Calculated properties

Within r2SCAN meta-GGA, CaRhN [P4_2/mmc, no. 131] is found to have a DOS within ~0.2 eV of EF of 0.424 states/eV per atom.